Calculated properties

* rhombohedral Al4 Pt1 in #166: SevenNet-l3i5 (machine-learned potential) isotropic shear modulus μ (Hill approximation) 20.13 GPa, VRH-averaged elastic modulus E 56.52 GPa, elastic stiffness c11 116.9 GPa, elastic stiffness c12 84.19 GPa, elastic stiffness c13 81.83 GPa, elastic stiffness c33 161.1 GPa
* monoclinic Bi1 O6 Ru2 Sc1 in #12: MACE-MPA-0 (machine-learned potential) isotropic shear modulus μ (Hill approximation) 54.92 GPa, VRH-averaged elastic modulus E 148.8 GPa, Poisson's ratio (Hill) 0.355, polycrystalline longitudinal elastic wave velocity v<sub>l</sub> 5.670 km s⁻¹, v<sub>t</sub> (polycrystal) 2.691 km s⁻¹, Debye temperature derived from elastic moduli 392.7 K
* rhombohedral H6 La1 Rh1 in #166: MACE-MPA-0 (machine-learned potential) isotropic shear modulus μ (Hill approximation) 34.85 GPa, VRH-averaged elastic modulus E 89.52 GPa, elastic stiffness c11 136.1 GPa, elastic stiffness c12 43.19 GPa, elastic stiffness c13 37.94 GPa, elastic stiffness c33 114.6 GPa
* orthorhombic K2 Pd1 S2 in #55: PET-OMAD-S (machine-learned potential) isotropic shear modulus μ (Hill approximation) 16.20 GPa, VRH-averaged elastic modulus E 41.98 GPa, energy relative to the Immm phase 26.75 meV atom⁻¹, Poisson's ratio (Hill) 0.296, polycrystalline longitudinal elastic wave velocity v<sub>l</sub> 4.018 km s⁻¹, v<sub>t</sub> (polycrystal) 2.163 km s⁻¹
* ScCsSe2 in R-3m: PET-OMat-S (machine-learned potential) isotropic shear modulus μ (Hill approximation) 21.85 GPa, VRH-averaged elastic modulus E 54.92 GPa, elastic stiffness c11 66.44 GPa, elastic stiffness c12 20.16 GPa, elastic stiffness c13 21.95 GPa, elastic stiffness c33 78.79 GPa
* tetragonal B5 C1 Sm1 in #99: SevenNet-l3i5 (machine-learned potential) isotropic shear modulus μ (Hill approximation) 59.79 GPa, VRH-averaged elastic modulus E 160.0 GPa, elastic stiffness c11 328.3 GPa, elastic stiffness c12 62.14 GPa, elastic stiffness c13 81.07 GPa, elastic stiffness c33 382.4 GPa
* FeRhCo4 in Amm2: MACE-MPA-0 (machine-learned potential) isotropic shear modulus μ (Hill approximation) 72.06 GPa, VRH-averaged elastic modulus E 190.3 GPa, Poisson's ratio (Hill) 0.321, polycrystalline longitudinal elastic wave velocity v<sub>l</sub> 5.432 km s⁻¹, v<sub>t</sub> (polycrystal) 2.791 km s⁻¹, Debye temperature derived from elastic moduli 408.7 K
* Al5PAs2Sb2 in R3m: PET-MAD-S 1.6 (machine-learned potential) isotropic shear modulus μ (Hill approximation) 34.71 GPa, VRH-averaged elastic modulus E 87.74 GPa, elastic stiffness c11 110.7 GPa, elastic stiffness c12 38.51 GPa, elastic stiffness c13 32.45 GPa, elastic stiffness c33 129.5 GPa